DFT results

Conduction electrons in BaSn2 in P-3m1 was studied in HSE06+SOC, where its 300 K Seebeck coefficient when doped to 1e+18 carriers per cubic centimeter equals 64 μV K⁻¹, its 300 K Seebeck coefficient when doped to 1e+19 carriers per cubic centimeter equals 30 μV K⁻¹, its 300 K Seebeck coefficient when doped to 1e+20 carriers per cubic centimeter equals -102 μV K⁻¹ and its 300 K Seebeck coefficient when doped to 1e+21 carriers per cubic centimeter equals -38 μV K⁻¹.